Computed values

Q: What does r2SCAN give for Nb7Ru (space group I4/mmm)?
A: The unscreened plasma frequency is 6.43 eV, the root mean square (RMS) electron velocity on the Fermi surface is 5.86 ×10⁵ m/s, the bulk resistivity × electron mean free path is 7.53 ×10⁻¹⁶ Ω m², the ω_p,min is 5.31 eV, the maximum plasma energy ħω_p is 6.92 eV and the resistivity–mean free path product along the best axis is 6.50 ×10⁻¹⁶ Ω m².

Task: estimate the r2SCAN result for SrIr2SnSb (space group P4/nmm).
Answer: unscreened plasma frequency 3.44 eV, root mean square (RMS) electron velocity on the Fermi surface 4.11 ×10⁵ m/s, bulk resistivity × electron mean free path 19.5 ×10⁻¹⁶ Ω m², ω_p,min 2.12 eV, maximum plasma energy ħω_p 3.94 eV and resistivity–mean free path product along the best axis 15.2 ×10⁻¹⁶ Ω m²

Q: What does r2SCAN give for CuSnAs2 (space group I-42d)?
A: The unscreened plasma frequency is 4.24 eV, the root mean square (RMS) electron velocity on the Fermi surface is 5.28 ×10⁵ m/s, the bulk resistivity × electron mean free path is 16.2 ×10⁻¹⁶ Ω m², the ω_p,min is 4.18 eV, the maximum plasma energy ħω_p is 4.34 eV and the resistivity–mean free path product along the best axis is 15.9 ×10⁻¹⁶ Ω m².

Q: What does r2SCAN give for La2Pt3AuGe4 (space group P-4m2)?
A: The unscreened plasma frequency is 4.77 eV, the root mean square (RMS) electron velocity on the Fermi surface is 6.31 ×10⁵ m/s, the bulk resistivity × electron mean free path is 14.1 ×10⁻¹⁶ Ω m², the ω_p,min is 3.49 eV, the maximum plasma energy ħω_p is 5.30 eV and the resistivity–mean free path product along the best axis is 11.7 ×10⁻¹⁶ Ω m².